{"formula": "HfZrTi2O8", "sg": "C222", "xc": "DFT (PBEsol)", "unit cell volume [Å³]": 304.1, "number of atoms in the cell": 24}
{"formula": "trigonal AlBeCuO3", "sg": "P3m1", "xc": "DFT (r2SCAN)", "cell volume V (6 atoms) [Å³]": 52.86}
{"formula": "rhombohedral ordered Cd0.4Hg0.6S", "sg": "R3m", "xc": "DFT (PBEsol)", "unit cell volume (hexagonal axes) [Å³]": 752.7, "number of atoms in the cell": 30, "volume per atom [Å³]": 25.09}
{"formula": "tetragonal N7Sc6Zr", "sg": "I4/mmm", "xc": "DFT (r2SCAN)", "conventional cell volume (28 atoms) [Å³]": 321.2}
{"formula": "orthorhombic MoSnTi", "sg": "Pnma", "xc": "DFT (r2SCAN)", "unit cell volume (12 atoms) [Å³]": 211.9}
{"formula": "rutile magnesium fluoride", "sg": "P42/mnm", "xc": "CHGNet 0.3.0 (machine-learned potential)", "unit-cell volume [Å³]": 67.82, "number of formula units Z": 2}
{"formula": "tetragonal Lu4ReRu", "sg": "P4/mmm", "xc": "DFT (r2SCAN)", "unit cell volume (6 atoms) [Å³]": 137.3}
{"formula": "triclinic ClF3Tc", "sg": "P-1", "xc": "r2SCAN+rVV10", "cell volume V (Z = 2) [Å³]": 175.2, "volume per atom [Å³]": 17.52}
{"formula": "orthorhombic NiV5", "sg": "Cmmm", "xc": "hybrid DFT (HSE06)", "cell volume (12 atoms) [Å³]": 150.4, "volume per atom [Å³]": 12.53}
{"formula": "monoclinic P2S4Sc8SeTe", "sg": "C2/m", "xc": "DFT (r2SCAN)", "conventional cell volume (32 atoms) [Å³]": 623.0}
{"formula": "La4SeS4", "sg": "C2/m", "xc": "PET-MAD-S 1.6 (machine-learned potential)", "cell volume V [Å³]": 537.4, "number of formula units Z": 2, "volume per atom [Å³]": 29.86}
{"formula": "tetragonal AgAuPtTi", "sg": "I-4m2", "xc": "EAM (force field)", "conventional cell volume (8 atoms) [Å³]": 131.7}
{"formula": "orthorhombic F6PaRb", "sg": "Cmme", "xc": "DFT (r2SCAN)", "volume of the unit cell (Z = 4) [Å³]": 576.3}
{"formula": "orthorhombic Ag2MgSe4Te", "sg": "Imma", "xc": "DFT (PBEsol)", "volume of the unit cell [Å³]": 690.4, "number of formula units Z": 4}
{"formula": "monoclinic Cd7Hg8O16Pd", "sg": "P21/c", "xc": "hybrid DFT (HSE06)", "unit cell volume [Å³]": 1055, "number of atoms in the cell": 64}
{"formula": "hexagonal CaMg2", "sg": "P63/mmc", "xc": "MACE-MPA-0 (machine-learned potential)", "cell volume [Å³]": 340.4, "number of atoms in the cell": 12}
{"formula": "tetragonal BiPd12SbY2", "sg": "I4/mmm", "xc": "BEEF-vdW", "unit cell volume (Z = 2) [Å³]": 568.5}
{"formula": "tetragonal Ga6MgSc", "sg": "P4/mmm", "xc": "DFT (r2SCAN)", "volume of the unit cell [Å³]": 138.3, "number of formula units Z": 1}
{"formula": "Ta2MoS4Se2", "sg": "P-6m2", "xc": "rev-vdW-DF2", "unit cell volume [Å³]": 181.8, "number of formula units Z": 1}
{"formula": "tetragonal Cs3H5Mg", "sg": "I4/mcm", "xc": "r2SCAN+rVV10", "unit cell volume [Å³]": 852.1, "number of atoms in the cell": 36}
{"formula": "Zn3N2", "sg": "P63/mmc", "xc": "DFT (r2SCAN)", "unit cell volume (10 atoms) [Å³]": 116.3}
{"formula": "monoclinic Br4C6S4", "sg": "P21/c", "xc": "PET-MAD-S 1.6+D3(BJ) (machine-learned potential)", "volume of the unit cell (Z = 2) [Å³]": 598.8}
{"formula": "LiAlO2", "sg": "I-42d", "xc": "DFT (r2SCAN)", "cell volume V [Å³]": 161.0, "number of atoms in the cell": 16, "volume per atom [Å³]": 10.06}
{"formula": "monoclinic FeOF (iron oxyfluoride)", "sg": "P21/c", "xc": "hybrid DFT (HSE06)", "volume of the unit cell (Z = 4) [Å³]": 146.5, "volume per atom [Å³]": 12.21}
{"formula": "Hg4STe3", "sg": "R3m", "xc": "DFT-LDA", "cell volume (hexagonal axes) [Å³]": 756.7, "number of atoms in the cell": 24}
{"formula": "FeNiAl2", "sg": "P4/mmm", "xc": "DFT (PBEsol)", "unit-cell volume (Z = 1) [Å³]": 46.18, "volume per atom [Å³]": 11.54}
{"formula": "trigonal CsF6KMo", "sg": "P-31c", "xc": "r2SCAN+U", "unit-cell volume [Å³]": 408.1, "number of formula units Z": 2}
{"formula": "tetragonal Mn2O6Ta", "sg": "P42nm", "xc": "r2SCAN+U", "cell volume V [Å³]": 189.4, "number of atoms in the cell": 18}
{"formula": "rhombohedral CdI4Mg", "sg": "R-3m", "xc": "HSE06+D3", "conventional cell volume (hexagonal axes) [Å³]": 598.3, "number of formula units Z": 3}
{"formula": "rhombohedral Cd6S3Te4Zn", "sg": "R3m", "xc": "DFT (PBEsol)", "unit cell volume (hexagonal axes, Z = 3) [Å³]": 1221}
{"formula": "monoclinic B4CoFeNi2", "sg": "Pm", "xc": "DFT (PBEsol)", "volume of the conventional unit cell [Å³]": 61.56, "number of atoms in the cell": 8}
{"formula": "monoclinic Br32Ca16Cs15I16Pd", "sg": "Cm", "xc": "r2SCAN0", "unit cell volume [Å³]": 6280, "number of formula units Z": 2}